DFT results

Task: estimate the r²SCAN result for ZnPtF6 (space group P-31c).
Answer: volume of the unit cell 193.9 Å³ and number of atoms in the cell 16

Q: What does PBEsol give for InAl2Sb3 (space group P3m1)?
A: The volume of the unit cell is 186.1 Å³, the number of atoms in the cell is 6 and the volume per atom is 31.01 Å³.

Task: estimate the r²SCAN result for LuBiO4 (space group I41/a).
Answer: volume of the unit cell 305.1 Å³, number of atoms in the cell 24 and volume per atom 12.71 Å³

Q: What does r2SCAN+rVV10 give for LiPb2Br5 (space group I4/mcm)?
A: The volume of the unit cell is 1044 Å³ and the number of atoms in the cell is 32.

Q: What does PBEsol give for BaBiF6 (space group Cmme)?
A: The volume of the unit cell is 516.8 Å³ and the number of atoms in the cell is 32.

Task: estimate the r²SCAN result for KLaTi2O6 (space group P4/mmm).
Answer: volume of the unit cell (Z = 1) 119.6 Å³

Task: estimate the r²SCAN result for HfGe (space group Cmcm).
Answer: volume of the unit cell (8 atoms) 144.9 Å³

Task: estimate the LDA result for Mg3Sb2 (space group Pn-3m).
Answer: volume of the unit cell (Z = 2) 282.3 Å³ and volume per atom 28.23 Å³

Task: estimate the RPBE result for MgS (space group F-43m).
Answer: volume of the unit cell 190.7 Å³, number of formula units Z 4 and volume per atom 23.84 Å³

Task: estimate the HSE06 result for LiSiB (space group F-43m).
Answer: volume of the unit cell 123.1 Å³, number of formula units Z 4 and volume per atom 10.26 Å³

Task: estimate the HISS result for Zr3TaC (space group Pm-3m).
Answer: volume of the unit cell (Z = 1) 93.67 Å³

Q: What does PET-OMat-S (machine-learned potential) give for W4Mo4CoNi (space group P1)?
A: The volume of the unit cell is 151.0 Å³ and the number of formula units Z is 1.

Task: estimate the HSE06+D3(BJ) result for HfSnS2Se2 (space group Cm).
Answer: volume of the unit cell 278.0 Å³, number of formula units Z 2 and volume per atom 23.17 Å³

Q: What does PBEsol give for HfNF (space group P21/c)?
A: The volume of the unit cell is 147.5 Å³ and the number of formula units Z is 4.

Q: What does PET-OMat-S (machine-learned potential) give for MgCd2ZnSe4 (space group Cm)?
A: The volume of the unit cell is 440.5 Å³ and the number of formula units Z is 2.

Task: estimate the r²SCAN result for Cs3Cd2Tl10 (space group I4mm).
Answer: volume of the unit cell 1080 Å³ and number of formula units Z 2

Task: estimate the HSE06 result for Sr2Bi2O2S3 (space group C2/m).
Answer: volume of the unit cell 412.1 Å³, number of formula units Z 2 and volume per atom 22.89 Å³

Q: What does PBEsol give for CsRbOsO2F4 (space group Cm)?
A: The volume of the unit cell (Z = 2) is 317.7 Å³ and the volume per atom is 17.65 Å³.

Task: estimate the PBEsol result for InAlS3 (space group Pm-3m).
Answer: volume of the unit cell 98.50 Å³, number of atoms in the cell 5 and volume per atom 19.70 Å³

Q: What does r²SCAN give for Sc2PS (space group R-3m)?
A: The volume of the unit cell (hexagonal axes) is 219.6 Å³ and the number of formula units Z is 3.

Task: estimate the optB88-vdW result for AgI-IV.
Answer: volume of the unit cell 127.0 Å³ and number of formula units Z 2

Q: What does HISS give for Ta4Nb4Ni3Pd (space group I4mm)?
A: The volume of the unit cell is 377.3 Å³, the number of atoms in the cell is 24 and the volume per atom is 15.72 Å³.

Task: estimate the PET-OMAD-S (machine-learned potential) result for Cs2CuAlCl6 (space group P-3m1).
Answer: volume of the unit cell (10 atoms) 261.5 Å³ and volume per atom 26.15 Å³

Task: estimate the r²SCAN result for LaYRhGa (space group Amm2).
Answer: volume of the unit cell (Z = 2) 194.0 Å³

Q: What does r²SCAN give for LaPdPt2 (space group R-3m)?
A: The volume of the unit cell (hexagonal axes, Z = 9) is 694.4 Å³.

Q: What does r2SCAN+rVV10 give for BaWC2 (space group P1)?
A: The volume of the unit cell is 636.5 Å³ and the number of formula units Z is 8.

Task: estimate the r²SCAN result for MgHgSe2 (space group I-42d).
Answer: volume of the unit cell 445.1 Å³, number of atoms in the cell 16 and volume per atom 27.82 Å³

Task: estimate the HSE06 result for Ca(BH4)2 (space group P42/m).
Answer: volume of the unit cell (22 atoms) 205.3 Å³

Q: What does r2SCAN+rVV10 give for CsSnBiAs2 (space group P3m1)?
A: The volume of the unit cell is 161.8 Å³ and the number of formula units Z is 1.

Q: What does r²SCAN give for Li8P2S (space group Immm)?
A: The volume of the unit cell is 306.7 Å³ and the number of formula units Z is 2.

Task: estimate the LDA result for Ba2IrO4 (space group I4/mmm).
Answer: volume of the unit cell 205.8 Å³ and number of atoms in the cell 14

Task: estimate the r²SCAN result for CsSc8Te10 (space group Pmm2).
Answer: volume of the unit cell 591.9 Å³ and number of atoms in the cell 19